Computed values

Task: estimate the r²SCAN with independent particles and HSE06's gap, at long wavelengths result for RbMgBO3 (P213) (gap: HSE06, wavelength: 589, thickness: 500).
Answer: zero-frequency IPA refractive index n(0) 1.57 and IPA birefringence Δn(0) in the static limit 0.000

Task: estimate the r²SCAN with independent particles and HSE06's gap, at long wavelengths result for Pb$_2$HfTiO$_6$ (P2$_1$/c) (gap: HSE06, wavelength: 532, thickness: 500).
Answer: zero-frequency IPA refractive index n(0) 2.41 and IPA birefringence Δn(0) in the static limit 0.033

Q: What does r²SCAN with independent particles and HSE06's gap, at long wavelengths give for Cu2MgSnS4 (I-42m) (gap: HSE06, wavelength: 589, thickness: 500)?
A: The zero-frequency IPA refractive index n(0) is 2.53 and the IPA birefringence Δn(0) in the static limit is 0.107.